DFT results

PET-OMAD-S (machine-learned potential) run on InAl3P2As2 (P3m1, no. 156) finished: cell volume V (8 atoms) = 182.7 Å³